First-principles data

We ran r2SCAN with HSE06 band edges on the point defect F_O in 2H-BaNiO3 (remark: further charges may be stable) and found that its ZPL energy for hole capture by the 0 charge state is 1.78 eV, its Franck–Condon relaxation energy on hole trapping by the 0 charge state is 0.88 eV, its mean phonon energy of the q → q + 1 hole-capture transition with q = 0 is 44 meV, its lower bound on the Huang–Rhys factor S for hole capture in charge state 0 is 20.0, its classical hole capture barrier (q = 0) is 0.23 eV and its emission maximum assuming radiative hole capture by a center of charge 0 is 0.90 eV.

We ran r2SCAN meta-GGA on the Ca-Mg-Rh compound CaMgRh (Imma) and found that its ω$_p$ is 4.31 eV, its square root of the mean-square Fermi velocity is 5.66 ×10⁵ m/s, its product of resistivity and mean free path is 15.6 ×10⁻¹⁶ Ω m², its lowest plasma frequency ω$_p$ is 3.65 eV, its maximum plasma energy ħω_p is 4.66 eV and its resistivity scaling figure of merit ρλ for the best axis is 14.0 ×10⁻¹⁶ Ω m².

We ran HSE06 + SOC on barium strontium calcium telluride (Ba$_3$SrCa$_2$Te$_6$) (C2/m) and found that its intrinsic thermopower along the most conductive direction at 900 K is -296 μV/K, its 900 K undoped thermopower along the axis of second-highest σ is -298 μV/K and its zero-doping Seebeck coefficient at 900 K in the third most conductive principal direction is -287 μV/K.

When Y3Mg2Zr2 (Cmmm) is calculated with r2SCAN meta-GGA, the L* value is 79, the CIELAB a* is 1, the CIELAB b* is 1 and the C* value in CIELAB color space is 1.

When W vacancy in Bi2W2O9 (Pbcn) is calculated with r2SCAN with HSE06 band edges, the ZPL energy for hole capture by the -6 charge state is 1.80 eV, the Franck–Condon relaxation energy on hole trapping by the -6 charge state is 0.86 eV, the classical hole capture barrier (q = -6) is 0.26 eV and the emission maximum assuming radiative hole capture by a center of charge -6 is 0.94 eV.

We ran r2SCAN meta-GGA on ZrVSn (P4/nmm) (remark: The state that began with all its spins parallel has lost its moments, and lies 123 meV per spin above this order in r2SCAN, which is far less than parallel spins do in the model. So its spins don't follow the model, and none of these values can be relied on) and found that its Néel temperature is 764 K, its MFA critical temperature T$_c$ is 1430 K, its paramagnetic Curie–Weiss temperature is -2150 K, its magnon band width is 545 meV and its maximum magnon velocity is 170 km/s.

When Ba$_2$Nb$_2$TeO$_{10}$ (Pbca) is calculated with r2SCAN meta-GGA, the calculated band gap is 3.88 eV.

We ran r2SCAN meta-GGA on Sr3Rh2Ge7 (Cmmm) and found that its distance between the nearest rhodium and germanium atoms is 2.44 Å, its Ge–Ge nearest-neighbor distance is 2.64 Å and its distance between the nearest strontium and germanium atoms is 3.12 Å.

We ran r2SCAN meta-GGA on palladium silicide (Pd$_5$Si$_3$) (C2/c) and found that its spectral extent of optical hyperbolicity is 0.00 eV and its average interband ε₂ between 800 and 2500 nm is 36.

We ran HSE06 + SOC on the In$_{0.4375}$Ga$_{0.5625}$As–AlAs heterointerface grown on In$_{0.25}$Al$_{0.75}$As(001) and found that its electron barrier from the first layer into the second layer is 0.518 eV, its hole barrier from the first layer into the second layer is 0.563 eV, its calculated band gap of the first layer is 0.743 eV and its calculated band gap of the second layer is 1.82 eV.

When GeP2S6 (R3) (at 600 K) is calculated with r2SCAN+rVV10, the κ$_L$ along a is 4.1 W/(m K), the κ$_{lat}$ (b axis) is 4.1 W/(m K) and the lattice thermal conductivity κ$_l$ in the c direction is 0.98 W/(m K).

When the S$_{\mathrm{B}}$ defect in BaBiBS$_4$ (C2/m) is calculated with r2SCAN with HSE06 band edges, the 300 K emission peak width (FWHM) for capture of a CBM electron by the 0 charge state is 0.58 eV.

When CuTi2O2(PO4)2 (P21/c) (at 600 K) is calculated with r2SCAN meta-GGA, the cubic-to-harmonic force ratio in percent at classical thermal displacements is 19, the four-phonon percentage of the total scattering rate of heat-carrying phonons is 27 and the Wigner coherence term as a percentage of total κ$_L$ is 41.

When Ba4AsPO (Cmcm) is calculated with r2SCAN + SOC (remark: The undoped crystal's own electrons and holes change the coefficient by 10 μV/K or more up to 10¹⁸ per cm³ at 900 K, and the second set's often at heavier doping and lower temperature too. Those values hang on the gap, and on giving electrons and holes the same relaxation time. r2SCAN usually makes a gap too narrow. HSE06 gives these bands a gap of 1.19 eV), the intrinsic thermopower at 600 K is -354 μV/K and the intrinsic thermopower at 900 K is -305 μV/K.

We ran r2SCAN meta-GGA on the Fe-Ni-Cu compound FeNi$_2$Cu (Pmmm) and found that its imaginary part of the interband dielectric function at 0.5 eV is 44, its imaginary part of the interband dielectric function at 0.75 eV is 24, its imaginary part of the interband dielectric function at 1 eV is 22, its imaginary part of the interband dielectric function at 1.25 eV is 29, its imaginary part of the interband dielectric function at 1.5 eV is 30 and its imaginary part of the interband dielectric function at 2 eV is 23.

We ran r2SCAN with HSE06's shift on amorphous Sb26Ge5Te69 (remark: a learned potential made the glass; this method failed a lab check: Tauc gap, between like materials) and found that its calculated band gap energy by the Tauc method is 0.506 eV.